Computed values

Q: What does DFT-HSE06 give for the Mg–P complex (Mg(In)–P(In)) in cubic InP (#216)?
A: The net spin moment (charge +1) is 0 μB, the net spin moment (charge 0) is 1 μB and the net spin moment (charge -1) is 0 μB.